First-principles data

1. MgKPCl₆ (P312, No. 149), +3.6% biaxial strain in the (10-10) plane: r2SCAN+D4 direction-averaged optical dielectric constant 2.970, directionally averaged long-wavelength refractive index 1.724